Computed values

With r2SCAN, we obtain for copper scandium oxide (Cu2ScO4) [I41/a, #88] a specific heat at 300 K of 0.571 J/(g K).

Calculations on GdB2C2 [P4/mbm, #127] with r2SCAN yield a states at the Fermi level of 0.17 per eV per atom.